DFT results

thallium manganese protactinium selenide Tl3Mn2PaSe6 [C2/m, #12] | r2SCAN+rVV10 | total magnetic moment per atom: 0.00 μ_B/atom
Mn-Cd-Al compound MnCdAl2 [I4/mmm, #139] | r2SCAN meta-GGA (remark: not the ground state) | total magnetic moment per atom: 0.59 μ_B/atom
calcium manganese oxide Ca2MnO3 [Immm, #71] | r2SCAN meta-GGA | total magnetic moment per atom: 0.58 μ_B/atom
L12 AlNi3, uniaxial strain ∥ [111]: +0.8% | r2SCAN meta-GGA | total magnetic moment per atom: 0.22 μ_B/atom; vs expt.: unstrained AlNi3 (Pm-3m): saturation moment per atom 0.0563 μB (magnetization measurement)
CoTeI [Pmmn, #59] | r2SCAN+rVV10 | total magnetic moment per atom: 0.00 μ_B/atom
La-Mg-Zn compound LaMg4Zn2 [Pnnm, #58] | r2SCAN meta-GGA | total magnetic moment per atom: 0.00 μ_B/atom
sodium rhodium fluoride NaRhF6 [R-3, #148], -0.8% equibiaxial strain in (0001) | AM05 | total magnetic moment per atom: 0.25 μ_B/atom
NbIrSi [F-43m] | HSE06 hybrid DFT | total magnetic moment per atom: 0.00 μ_B/atom
iron rhodium germanide Fe2Rh5Ge [Pbam, #55] | r2SCAN meta-GGA | total magnetic moment per atom: 1.25 μ_B/atom
calcium scandium antimonide CaScSb [I4/mmm, #139] | r2SCAN+rVV10 (remark: the magnetic order is undecided) | total magnetic moment per atom: 0.25 μ_B/atom
Mn-Rh-Sn compound Mn5Rh6Sn [Immm, #71] | r2SCAN meta-GGA | total magnetic moment per atom: 0.00 μ_B/atom
lithium manganese palladium oxide Li3MnPdO6 [C2, #5] | r2SCAN meta-GGA | total magnetic moment per atom: 0.18 μ_B/atom
ordered Mg0.5Cd0.5Mn2Te3 [P3m1, #156] | DFT (PBEsol) (remark: not the ground state) | total magnetic moment per atom: 1.66 μ_B/atom
SrMn3(AsO4)3 [Imma] | r2SCAN+U | total magnetic moment per atom: 0.00 μ_B/atom
double perovskite NbCrSr2O6 | r2SCAN+U | total magnetic moment per atom: 0.00 μ_B/atom
Ac4MgCr3O12 [P-1] | r2SCAN+U | total magnetic moment per atom: 0.10 μ_B/atom
Ca2CoSi [Fmm2] | r2SCAN+rVV10 | total magnetic moment per atom: 0.00 μ_B/atom
ZnSiAsP [I212121] | r2SCAN meta-GGA | total magnetic moment per atom: 0.00 μ_B/atom
Hf-Mn-Ni compound Hf4Mn3Ni [P2/m, #10] | r2SCAN meta-GGA | total magnetic moment per atom: 0.00 μ_B/atom
Y12Fe6Ge [Im-3] | r2SCAN meta-GGA | total magnetic moment per atom: 0.47 μ_B/atom
chromium nitride Cr3N2 [R-3m, #166] | DFT (PBEsol) (remark: doubtful) | total magnetic moment per atom: 0.08 μ_B/atom
zinc iron scandium oxide Zn2FeScO5 [Pbam, #55] | r2SCAN+U | total magnetic moment per atom: 0.00 μ_B/atom
barium scandium titanium oxide Ba3ScTi2O9 [P-3m1, #164] | r2SCAN meta-GGA | total magnetic moment per atom: 0.07 μ_B/atom
iron molybdenum fluoride FeMoF6 [C2/m, #12] | r2SCAN+U (remark: the magnetic order is undecided) | total magnetic moment per atom: 0.08 μ_B/atom